Calculated properties

Crystal, Space group, Functional, Cell volume V [Å³], Number of formula units Z
Li2InGaSe4, I-4, HSE06, 397.8, 2